Formula & Symmetry & Functional & Lowest photon energy with direct absorption coefficient α_dir ≥ 1 μm⁻¹ [eV] & Calculated blueshift of the absorption onset from the bandgap [eV] & Lowest photon energy with direct absorption coefficient α_dir ≥ 10 μm⁻¹ [eV] & Optical absorption coefficient for vertical transitions at a wavelength of 589 nm [per μm] & Ideal solar cell efficiency for a 0.5 μm thick absorber with direct absorption only [%] \\
\hline
HgZn2NpO6 & P-1 & r²SCAN shifted to the HSE06 gap & 4.22 & 0.60 & 4.46 & 0.00 & 0.1 \\